- cubic BaPbAlBiO6 (space group F-43m, #216): HSE06 cell volume (Z = 4) 519.4 Å³
- monoclinic Rb2PdSSe (space group Cm, #8): PET-MAD-S 1.6 (machine-learned potential) cell volume (Z = 8) 1114 Å³
- rhombohedral Ge2C3 (space group R3m, #160): r2SCAN+rVV10 cell volume (hexagonal axes, Z = 6) 334.4 Å³, volume per atom 11.15 Å³
- tetragonal SrCoHgGa2 (space group P4/mmm, #123): r²SCAN cell volume 106.9 Å³, number of atoms in the cell 5
- hexagonal Ni14In7WTe14 (space group P63/m, #176): r2SCAN+rVV10 cell volume (72 atoms) 1453 Å³
- hexagonal Y10Sn3Te3 (space group P-62m, #189): r²SCAN cell volume (16 atoms) 446.9 Å³
- TiSi4C5 (space group Imm2): PBEsol cell volume (Z = 2) 216.9 Å³
- zircon TbVO4: revPBE+D3 cell volume 325.7 Å³, number of atoms in the cell 24, volume per atom 13.57 Å³
- eta2-CuAl: r²SCAN cell volume 273.8 Å³, number of atoms in the cell 20, volume per atom 13.69 Å³
- TiNbB2 (space group Amm2): r²SCAN cell volume (8 atoms) 87.92 Å³, volume per atom 10.99 Å³
- tetragonal Cu2TlIn5P4S4 (space group I-42m, #121): r²SCAN cell volume 756.2 Å³, number of formula units Z 2
- TiNbMo2 (space group P2/m): revPBE cell volume (Z = 1) 66.77 Å³
- Ni2NH (space group P-4m2): PBE cell volume (Z = 1) 33.74 Å³
- tolovkite (IrSbS) (space group P213): PBEsol cell volume (12 atoms) 218.8 Å³, volume per atom 18.23 Å³
- naphthalene (C10H8): vdW-DF3-opt2 cell volume (Z = 2) 326.4 Å³
- CsPbSn (space group C2): r²SCAN cell volume 1137 Å³, number of atoms in the cell 24
- rhombohedral KTaO3 (space group R-3, #148): PBE cell volume (hexagonal axes) 471.0 Å³, number of atoms in the cell 30
- orthorhombic RbBa4Au5 (space group Cmcm, #63): PBE cell volume 1403 Å³, number of formula units Z 4
- tetragonal SmTiGe (space group P4/nmm, #129): r²SCAN cell volume (Z = 2) 131.9 Å³
- tetragonal CdZnCl4 (space group I-4, #82): MACE-MPA-0 (machine-learned potential) (remark: doubtful: it relaxed to a cell whose proportions differ from the given one's by over 8%) cell volume 393.0 Å³, number of formula units Z 2
- trigonal Mg2Al2TeSe4 (space group P-3m1, #164): rev-vdW-DF2 cell volume 223.0 Å³, number of atoms in the cell 9, volume per atom 24.78 Å³
- hexagonal LiZnSb (space group P63mc, #186): PBE+D3 cell volume 122.5 Å³, number of formula units Z 2, volume per atom 20.41 Å³
- rhombohedral RhAl4 (space group R-3m, #166): r²SCAN cell volume (hexagonal axes) 229.0 Å³, number of formula units Z 3, volume per atom 15.27 Å³
- monoclinic Ca2Ni3O8 (space group C2/m, #12): r2SCAN+rVV10 cell volume (26 atoms) 284.4 Å³